Calculated properties

| formula | symmetry | functional | formation energy [eV atom⁻¹] |
|---|---|---|---|
| Mn2FeAlO6 | P1 | r2SCAN+U | -2.2 |
| Sr$_{4}$NiTaO$_{8}$ | #65 | r2SCAN+U | -2.9 |